orthorhombic Ca2BiSbO7 (Imma); r²SCAN; unit cell volume (Z = 4): 594.4 Å³
orthorhombic NbRuAl (Cmcm); HSE06; unit cell volume: 186.9 Å³; number of formula units Z: 4
monoclinic CrTc2O2F7 (C2/c); r²SCAN+U; unit cell volume: 601.9 Å³; number of formula units Z: 4; volume per atom: 12.54 Å³
Ta2WO8 (Cm); PBEsol; conventional cell volume: 307.6 Å³; number of atoms in the cell: 22; volume per atom: 13.98 Å³
orthorhombic BAsH5Br (Cmc21); r²SCAN+rVV10; unit cell volume (32 atoms): 467.6 Å³; volume per atom: 14.61 Å³
cubic perovskite BZO; r²SCAN; unit-cell volume (5 atoms): 74.36 Å³
Si3SnC2 (P321); SevenNet-l3i5 (machine-learned potential); cell volume V: 179.0 Å³; number of formula units Z: 2
monoclinic In2Ga2AsSbP2 (Pm); HSE06; unit cell volume: 205.2 Å³; number of atoms in the cell: 8
trigonal Cu3In2GaS3Se3 (P31m); PET-MAD-S 1.6 (machine-learned potential); volume of the unit cell: 265.7 Å³; number of atoms in the cell: 12
orthorhombic chromium monoboride; PET-OMAD-S (machine-learned potential); unit cell volume (8 atoms): 65.06 Å³
orthorhombic EuCoGa4 (Cmcm); PBE+U; unit cell volume (24 atoms): 444.0 Å³
hcp tantalum metal (P63/mmc); PET-OMat-S (machine-learned potential); unit cell volume (2 atoms): 37.53 Å³
tetragonal CeOI (P4/nmm); r²SCAN+rVV10; cell volume: 153.8 Å³; number of atoms in the cell: 6; volume per atom: 25.63 Å³
Zn3AsClI2 (Pm); LDA; conventional cell volume: 190.2 Å³; number of formula units Z: 1
monoclinic Mg3ZnAl (C2/m); PBEsol; unit-cell volume (Z = 4): 396.0 Å³
rhombohedral Th2Fe17 (R-3m); PBEsol; unit cell volume (hexagonal axes): 724.3 Å³; number of formula units Z: 3
trigonal CoCu3Al6 (P3m1); PET-OMat-S (machine-learned potential); cell volume: 145.0 Å³; number of formula units Z: 1
monoclinic ScIrO4 (P21/c); PBEsol; cell volume (Z = 4): 264.2 Å³
purple plague (AuAl2) (Fm-3m); PBEsol; cell volume (Z = 4): 216.3 Å³
Nb2CAs MAX phase (P63/mmc); optB86b-vdW; cell volume V: 114.2 Å³; number of atoms in the cell: 8; volume per atom: 14.28 Å³
tetragonal AuCd2GaTe4 (I-42m); r²SCAN; unit cell volume (16 atoms): 520.9 Å³; volume per atom: 32.55 Å³
Nb3VO10 (Pm); PET-MAD-S 1.6+D3(BJ) (machine-learned potential); unit cell volume (14 atoms): 188.5 Å³
tetragonal ZrMoCr2C2 (P4mm); r²SCAN+rVV10; cell volume: 70.36 Å³; number of formula units Z: 1
trigonal ZrSnPt3Se10 (P3m1); r²SCAN+rVV10+SOC; cell volume: 344.2 Å³; number of atoms in the cell: 15; volume per atom: 22.95 Å³
Ni3P2 (P-4m2); HSE06; unit-cell volume (Z = 1): 59.27 Å³
LaGaOS2 (Pbcm); r²SCAN; unit cell volume: 371.4 Å³; number of atoms in the cell: 20
orthorhombic Al2In4N3As3 (Amm2); rVV10; unit cell volume (24 atoms): 498.8 Å³
Al2Se3 (Cc); PBEsol; unit-cell volume (Z = 4): 491.0 Å³; volume per atom: 24.55 Å³
tetragonal In6P2As3Sb (P-4m2); r²SCAN+D3(BJ)-ATM+SOC; unit cell volume (Z = 1): 338.6 Å³
tetragonal lithium tetrabromopalladate (P4/mmm); PBE; unit cell volume (7 atoms): 190.1 Å³
cubic NaSbP2 (Fd-3m); LDA; cell volume V: 1444 Å³; number of formula units Z: 8
tetragonal Ca2TiSnO6 (P4/mmm); PBEsol; unit cell volume: 122.2 Å³; number of atoms in the cell: 10